Calculated properties

Within r²SCAN, O<sub>6</sub>PtSr<sub>2</sub>Zn [#87] is found to have a real relative permittivity (n² − k²) at 633 nm of 2.1 and an imaginary dielectric function ε<sub>2</sub>(633 nm) of 2.5.